According to DFT-r2SCAN, AcCu₂Zn₉ (I4₁/amd) has a unit-cell volume of 755.0 Å³ and a number of atoms in the cell of 48.
At the DFT-r2SCAN level, SrCa₂Au₄ (Immm) shows a unit-cell volume (14 atoms) of 357.3 Å³.
At the DFT (LDA) level, HfO2 (Pca21) shows a conventional cell volume of 127.9 Å³, a number of atoms in the cell of 12 and a volume per atom of 10.66 Å³.
According to PET-MAD-S 1.6 (machine-learned potential), Mg2AgCd (Fm-3m) has a unit cell volume of 304.9 Å³ and a number of formula units Z of 4.
At the DFT-r2SCAN level, InAlO3 (R-3) shows a unit cell volume (hexagonal axes, Z = 6) of 315.3 Å³ and a volume per atom of 10.51 Å³.
According to DFT-PBEsol, Cs₂PbClF₃ (I4mm) has a unit cell volume of 396.6 Å³ and a number of atoms in the cell of 14.
At the DFT-r2SCAN level, MgCa₂S₃ (Immm) shows a unit cell volume (12 atoms) of 255.7 Å³.
According to OFR2, HfZrGe₂As₂ (P4mm) has a conventional cell volume of 110.1 Å³, a number of formula units Z of 1 and a volume per atom of 18.35 Å³.
At the PET-OMat-S (machine-learned potential) level, PtPdSi (P6̄2m) shows a volume of the unit cell (9 atoms) of 132.8 Å³.
At the DFT-PBEsol level, Ge5S2Se3 (I4/mmm) shows a unit cell volume of 410.6 Å³ and a number of atoms in the cell of 20.
At the PBEsol+U level, UPS (P4/nmm) shows a conventional cell volume (6 atoms) of 117.3 Å³.
According to DFT-PBE, SrNi₅In (Pnma) has a unit cell volume (Z = 4) of 425.6 Å³.
According to DFT-r2SCAN, Zr2Ni3Ga (P63/mmc) has a unit cell volume of 172.8 Å³ and a number of atoms in the cell of 12.
At the rev-vdW-DF2 level, Cr₄OS₃Br₄ (Pmm2) shows a volume of the unit cell of 253.8 Å³, a number of formula units Z of 1 and a volume per atom of 21.15 Å³.
According to DFT-r2SCAN, Na2Cu2HfTe4 (C2/m) has a unit-cell volume (Z = 2) of 463.1 Å³.
According to DFT-r2SCAN, BaVF₇ (Pa3̄) has a unit cell volume of 918.7 Å³, a number of formula units Z of 8 and a volume per atom of 12.76 Å³.
According to r²SCAN+rVV10, Ti3S4F (P21/c) has a volume of the conventional unit cell (Z = 4) of 542.1 Å³.
At the DFT-PBEsol level, InGa₃AsBiSb₂ (Fmm2) shows a volume of the unit cell of 1867 Å³ and a number of atoms in the cell of 64.
According to SevenNet-l3i5 (machine-learned potential), Pt₂GeSi (Pmn2₁) has a unit cell volume of 129.6 Å³ and a number of formula units Z of 2.
According to DFT (LDA), AlGa5As2Sb4 (C222) has a cell volume of 622.1 Å³ and a number of formula units Z of 2.
According to DFT (LDA), Y₂BAlN₄ (Pmm2) has a cell volume V of 95.47 Å³, a number of atoms in the cell of 8 and a volume per atom of 11.93 Å³.
At the DFT-HSE06 level, Sc₂Al₄As₅Se (C2) shows a cell volume V (24 atoms) of 462.3 Å³.
According to DFT-r2SCAN, TiMo7 (C2/m) has a unit cell volume of 250.4 Å³ and a number of formula units Z of 2.
At the PET-OMat-S (machine-learned potential) level, IrCoNi2Al4 (Fmmm) shows a cell volume V of 797.9 Å³ and a number of atoms in the cell of 64.
According to PET-OMAD-S+D3(BJ) (machine-learned potential), Al3In5Ga2As10 (Pm) has a volume of the unit cell (20 atoms) of 493.1 Å³.
According to AM05, Co₂WSi₃ (P4̄m2) has a unit-cell volume of 80.01 Å³ and a number of formula units Z of 1.
At the MACE-MPA-0 (machine-learned potential) level, Na₃SbTe₃ (R3m) (remark: doubtful: it relaxed to a cell whose proportions differ from the given one's by over 8%) shows a volume of the unit cell (hexagonal axes, Z = 3) of 751.2 Å³.
According to r²SCAN+rVV10, Cs₃ScAs₂ (Ibam) has a cell volume of 949.7 Å³, a number of formula units Z of 4 and a volume per atom of 39.57 Å³.
At the PET-OMat-S (machine-learned potential) level, Hf₂CN (P4/mmm) shows a cell volume V (4 atoms) of 48.39 Å³ and a volume per atom of 12.10 Å³.
At the DFT-HSE06 level, TiCuGeSi (P4/nmm) shows a unit cell volume (8 atoms) of 114.1 Å³ and a volume per atom of 14.26 Å³.
According to DFT-PBEsol, HgZn₂S₃ (I4̄m2) has a unit cell volume (Z = 2) of 253.8 Å³.
At the DFT-PBE level, Ta₂O₅ (C2/m) shows a volume of the conventional unit cell of 259.8 Å³ and a number of atoms in the cell of 14.